Simulation summary

| Crystal | Symmetry | Functional | Remark | Result |
|---|---|---|---|---|
| SrH4O2Br2 | C2/m | MACE-MPA-0 (machine-learned potential) | doubtful: it relaxed to a cell whose proportions differ from the given one's by over 8% | unit-cell volume 379.8 Å³; number of atoms in the cell 18 |
| orthorhombic Pb3O4 | Pbam, No. 55 | DFT-HSE06 | - | unit-cell volume (14 atoms) 244.4 Å³ |
| CdMg3Se4 | Pmm2 | DFT-r2SCAN | - | unit-cell volume 214.8 Å³; number of formula units Z 1; volume per atom 26.85 Å³ |
| orthorhombic Mn2NaKO3 | P212121, No. 19 | PBE+U | - | unit-cell volume (Z = 4) 431.8 Å³ |